Calculated properties

With r2SCAN, we obtain for InSe2O5F in C2221 (at 300 K) a lattice thermal conductivity of 1.5 W/(m K), an isotopically pure lattice thermal conductivity of 1.5 W/(m K), a lattice thermal conductivity in 100 nm grains of 1.2 W/(m K), a lattice thermal diffusivity of 0.68 mm²/s, an isochoric heat capacity of 2.18 MJ/(m³ K) and a heat capacity weighted anharmonic linewidth percent of frequency of 4.0.

With r2SCAN+rVV10, we obtain for the strontium hafnium sulfide Sr$_2$HfS$_4$ in Pbam, no. 55 (at 300 K) a lattice thermal conductivity of 2.7 W/(m K), an isotopically pure lattice thermal conductivity of 2.7 W/(m K), a lattice thermal conductivity in 100 nm grains of 2.0 W/(m K), a lattice thermal diffusivity of 1.7 mm²/s, an isochoric heat capacity of 1.56 MJ/(m³ K) and a heat capacity weighted anharmonic linewidth percent of frequency of 4.0.